DFT results

Pt2Ni3 (space group Pm) by DFT-r2SCAN (remark: metallic, and in good metals electrons carry most of the heat) => K/G 2.39, vl 4.78 km/s, shear wave velocity 2.48 km/s, average acoustic velocity 2.77 km/s, Debye temperature 353 K, minimum lattice thermal conductivity κ_min 0.99 W/(m K)
ScAl3N4 (space group Amm2), (011) surface by DFT-r2SCAN (remark: may be polar) => specific surface energy 2.57 J m⁻²
InAgMg2Se4 (space group I-42m), at 2 GPa by r²SCAN+D4 => ⟨ε∞⟩ 5.603, static refractive index n(0) averaged over directions 2.367
HfMg6S8 (space group Fm-3m), at 600 K by DFT-r2SCAN => cubic anharmonicity of the forces at classical thermal amplitudes as a percentage of the harmonic term 25, percentage share of four-phonon interactions in the scattering of heat-conducting phonons 16, tunnelling contribution as a percentage of thermal conductivity 32
Al8PdIr2 (space group Immm) by DFT-r2SCAN => ε2^inter(3 eV) 18, ε2^inter(5 eV) 11
Rh5Mg2GeB2 (space group P4/mbm) by DFT-r2SCAN => lightness in the CIE L*a*b* color space 75, color parameter b* 5, C* 5
Al9HfSc2 (space group P4/mmm) by DFT-r2SCAN => lightness in the CIE L*a*b* color space 80, CIE a* -3, color parameter b* -1, C* 3
KMo2P4O14 (space group P-1) by r²SCAN+U => me*[100] 2.6 m0
RbCdAuS2 (space group Pcca), at 300 K by r²SCAN+rVV10 => cubic anharmonicity of the forces at classical thermal amplitudes as a percentage of the harmonic term 25, percentage share of four-phonon interactions in the scattering of heat-conducting phonons 22, tunnelling contribution as a percentage of thermal conductivity 23
CaAu3Ga4 (space group P4/mmm) by DFT-r2SCAN => width of the hyperbolic region 0.00 eV, ⟨ε2^inter⟩ (800–2500 nm) 39
Co5LaP2 (space group Immm) by DFT-r2SCAN => reflectance (λ = 450 nm) 50 %, reflectance (λ = 550 nm) 55 %, reflectance (λ = 633 nm) 57 %, reflectance (λ = 650 nm) 58 %
Zn2CuF6 (space group Pnnm) by r²SCAN+U => average partial charge on copper by Bader partitioning 1.45 e, average partial charge on zinc by Bader partitioning 1.53 e, average partial charge on fluorine by Bader partitioning -0.75 e
HgRuSrH6 (space group R3m) by WC => cell volume per atom 11.0 Å^3/atom
BiGaS4 (space group Cmmm) by DFT-PBEsol => enthalpy of formation -0.03 eV/atom
CoCaOS (space group P63mc) by DFT-r2SCAN => E_above_hull 0.0 meV per atom, cohesion energy 5.02 eV/atom, ρ_calc 3.67 g/cc
PdNiMnO6 (space group P312) by PBEsol+DMFT => largest lasting magnetic moment of any d shell in the paramagnetic regime 2.899 μ_B, maximum short-time (τ = 0) d-shell moment 3.112 μ_B